orthorhombic LaGdO₃ in Pnma, #62; r²SCAN and HSE06 (remark: has imaginary modes); optical permittivity ε_opt: 4.09; index of refraction: 2.02; Δn: 0.061; reflectivity below the band gap: 0.114; clamped-ion polarisability: 9.56 Å³ per formula unit; highest polar LO phonon frequency: 607 cm-1
Ta4Nb4NiPd3 in I4mm; AM05; DOS near EF (about ±0.4 eV): 0.774 states/eV per atom
monoclinic Sr₇Mn₇O₂₀ in P2/m, #10; r²SCAN+U; ΔE_hull: 23 meV atom⁻¹; crystal density: 5.61 g/cm3
Ba4HfTi3O12 in I4mm, Ba migration by the vacancy mechanism, charge: 2, path: the easiest; HSE06 on a learned potential's paths; migration barrier: 4.40 eV
cubic perovskite CsTaO₃; r²SCAN0; theoretical min. direct gap: 4.056 eV
P-3m1 MgBr2(0001) on Immm Na2PtO2(001); r²SCAN+rVV10; ideal work of separation: 0.239 J/m^2; d_min (film–substrate): 3.00 Å; interfacial dipole energy: -0.0340 eV
tetragonal ZrFeRu₂C in P4/mmm, #123; DFT-r2SCAN; real part of the dielectric constant at a wavelength of 633 nm: 19; ε2 at 633 nm: 27
P-6m2 WN(10-10) on P42/mnm MgSb2O6(100); r²SCAN+rVV10 (remark: this method failed a lab check: work of separation); ideal work of separation: 2.05 J/m^2
Hf2TiC3 in P-3m1; DFT-r2SCAN; volume-specific absorption cross-section σ_abs/V of a small sphere in H₂O (400–700 nm): 15 μm²/μm³; volume-specific absorption cross-section σ_abs/V of a small sphere in H₂O (700–1350 nm): 6.6 μm²/μm³
magnetite (Fe3O4) in Fd-3m; DFT-r2SCAN; total magnetic moment per atom: 0.57 Bohr magnetons per atom; vs observed: saturation moment per atom = 0.586 μB (approximate)
monoclinic Cu₂CdSiTeSe₃ in Cm, #8, F dopant on a Te site; DFT-HSE06; E(0/1+) - E_VBM: 1.36 eV; E_CBM - E(0/1+): 0.01 eV
BaSrMgP2 in Cmc21; r²SCAN+rVV10; electron effective mass me* along the a direction: 0.20 m_0; electron effective mass me* along the c direction: 0.74 m_0; electron effective mass along [010]: 0.91 m_0
AuAgCu2In2 in P3m1; DFT-PBEsol; DOS near EF (about ±0.2 eV): 0.234 states/eV per atom
monolayer SnO on Ti3C2Cl2; r²SCAN+rVV10; Wad (unrelaxed): 0.193 J/m^2; sheet-to-surface distance: 3.719 Å; contact work function: 4.530 eV; change in E_vac after adding the 2D layer: 0.041 eV
LuWO4 in P2/c, at 600 K; r²SCAN+U; phonon thermal conductivity (κph): 3.4 W/m·K; isotopically pure κph: 3.4 W/m·K; κph with boundary scattering for 100 nm grains: 2.8 W/m·K; lattice thermal diffusivity: 1.1 mm²/s; volumetric heat capacity at constant volume: 3.25 MJ/(m³ K); anharmonic phonon linewidth as a percentage of phonon frequency (weighted by heat capacity): 4.6
monoclinic NH₄ScAs₂O₇ in P2₁/c, #14; DFT-r2SCAN; hole eff. mass (2° from ab-plane normal): 2.5 m_0; mh* (∥ b): 8.4 m_0; effective hole mass along a direction 2° from the a axis: 14 m_0
Hg0.3125Mg0.6875Se/InAs0.625P0.375 on InP(110); HSE06 with spin–orbit coupling (remark: this method failed a lab check: barrier for electrons); CBO (InAs₀.₆₂₅P₀.₃₇₅ − Hg₀.₃₁₂₅Mg₀.₆₈₇₅Se): -0.172 eV
BaNiRu2O8 in C2/m; r²SCAN+U; ΔE_hull: 88 meV atom⁻¹; crystal density: 4.73 g/cm3
trigonal Rh₄S₃OCl₄ in P3m1, #156; DFT-PBEsol; directionally averaged hole effective mass (harmonic mean): 1.613 m_0
HfRu(110)/RbLaS₂(101̄4); r²SCAN+rVV10 with HSE06 band edges (remark: this method failed a lab check: a barrier's change between two metals on one substrate); Schottky barrier height for electrons: 0.48 eV; Schottky barrier height for holes: 2.95 eV
monoclinic La₆PtSe₅ in C2/m, #12; r²SCAN+rVV10; ΔHf: -2.10 eV atom⁻¹
wulfenite (PbMoO₄) in I4₁/a, #88, conduction-band electrons; r²SCAN with spin–orbit coupling; peak relaxation-time-normalized power factor at 300 K: 21 ×10¹⁰ W/(m K² s); peak relaxation-time-normalized power factor at 600 K: 36 ×10¹⁰ W/(m K² s); peak relaxation-time-normalized power factor at 900 K: 43 ×10¹⁰ W/(m K² s)
orthorhombic NaLiYb₂F₈ in Cmcm, #63; DFT-r2SCAN; ΔE_hull: 15 meV atom⁻¹; cohesive energy: 4.94 eV atom⁻¹; crystal density: 5.98 g/cm3; formation energy E_f calculated with spin–orbit coupling (SOC): -3.813 eV atom⁻¹
orthorhombic Cu₂MoO₄ in Fddd, #70; DFT-r2SCAN (remark: has imaginary modes); wavenumber of the most imaginary phonon mode: -21 cm-1; maximum phonon frequency: 936 cm-1; frequency of the highest longitudinal optical (LO) mode at the Γ point: 936 cm-1
orthorhombic CaMoO₃ in Pnma, #62; r²SCAN+U+rVV10; maximum on-site magnetic moment: 1.01 μB; spontaneous magnetization: 0.00 T; energetic preference for ferromagnetism over the lowest-lying alternative ordering: -65 meV per magnetic atom
hexagonal NdPO₄; DFT-r2SCAN; largest thickness-shear coupling k²: 0.0 %; highest e31,f under substrate clamping: 0.03 C/m2; max. energy harvesting FoM: 0.02 GPa
triclinic C₁₄H₁₃BrClN₃O₃ in P1̄, #2; r²SCAN+rVV10; m*h (3° off [011̄]): 4.5 m_0; effective hole mass along a direction 5° from the a axis: 9.0 m_0; m*h (23° off [011]): 29 m_0
monoclinic NiSO₄·H₂O in C2/c, #15; r²SCAN+U; mass-specific isochoric heat capacity at 298 K: 0.722 J/g·K
monoclinic Pm₂ScRhO₆ in P2₁/c, #14; r²SCAN shifted to the HSE06 gap; long-wavelength index of refraction: 2.18; optical permittivity ε_opt: 4.74; index of refraction at 589 nm: 2.23; double refraction at long wavelengths: 0.047; birefringence value (Δn) at λ = 589 nm: 0.053; Abbe number (νd): 30
trigonal Cs₃RbK₂As₂ in P3m1, #156; r²SCAN+rVV10; electric field gradient Vzz at Rb: -2.73 ×10²¹ V/m²; η of the EFG at Rb: 0.00; magnitude of the Rb quadrupole coupling constant: 8.83 MHz; highest zero-field quadrupole resonance frequency of the Rb nuclei: 4.41 MHz
monoclinic LuInBr₆ in C2, #5; r²SCAN+rVV10; m*h (8° off [101]): 0.93 m_0; m*h (8° off [101̄]): 3.5 m_0; mh* (∥ b): 6.4 m_0
tetragonal Rh₃PtIn₄ in I4/mmm, #139; DFT-r2SCAN; DOS at the Fermi level (SOC included): 0.45 per eV per atom